Calculated properties

PET-OMat-S (machine-learned potential) predicts that cubic MoAu2 (space group Fd-3m, #227) has a volume of the unit cell (24 atoms) of 431.9 Å³ and a volume per atom of 17.99 Å³.

r2SCAN+rVV10 predicts that C10H17AuCuN6O (space group P-1) has a volume of the unit cell of 732.2 Å³, a number of formula units Z of 2 and a volume per atom of 10.17 Å³.

GGA-PBEsol predicts that monoclinic NaPd2O4 (space group Pm, #6) has a volume of the unit cell of 184.8 Å³, a number of formula units Z of 2 and a volume per atom of 13.20 Å³.

r²SCAN gives trigonal Ca3Ni2Cu2Sb4 (space group P-3m1, #164) a volume of the unit cell (11 atoms) of 250.7 Å³.

rVV10 predicts that Ti4S5Se3 (space group Pm) has a volume of the unit cell of 249.1 Å³ and a number of formula units Z of 1.

r2SCAN+rVV10 predicts that orthorhombic RaErAuTe3 (space group Cmcm, #63) has a volume of the unit cell of 772.8 Å³ and a number of formula units Z of 4.

r2SCAN+rVV10 predicts that LaAgZnAs2 (space group P2/m) has a volume of the unit cell (Z = 2) of 223.9 Å³.

HSE03 predicts that tetragonal LaCoZn6 (space group P4/mmm, #123) (remark: not the ground state) has a volume of the unit cell (8 atoms) of 150.4 Å³.

PET-MAD-S 1.6+D3(BJ) (machine-learned potential) predicts that rhombohedral Cs2IBr (space group R-3m, #166) has a volume of the unit cell (hexagonal axes) of 622.3 Å³ and a number of formula units Z of 3.

GGA-PBEsol predicts that rhombohedral DyAgCu3Au (space group R3m, #160) has a volume of the unit cell (hexagonal axes, Z = 3) of 282.1 Å³ and a volume per atom of 15.67 Å³.

GGA-PBE gives α-Sn (space group Fd-3m) a volume of the unit cell of 297.9 Å³, a number of atoms in the cell of 8 and a volume per atom of 37.24 Å³.

GGA-PBEsol predicts that tetragonal Ni2CuIn (space group P4/mmm, #123) has a volume of the unit cell of 51.03 Å³ and a number of atoms in the cell of 4.

r2SCAN+D3(BJ)-ATM predicts that Ga2PSb (space group R3m) has a volume of the unit cell (hexagonal axes, 12 atoms) of 289.5 Å³.

HISS gives CrB-type SrSi (space group Cmcm) a volume of the unit cell of 219.4 Å³ and a number of atoms in the cell of 8.

HSE gives Al2B4AsP3Sb2 (space group Cm) a volume of the unit cell of 408.2 Å³ and a number of atoms in the cell of 24.

HSE gives WP2 (space group Cmc21) a volume of the unit cell of 174.3 Å³ and a number of atoms in the cell of 12.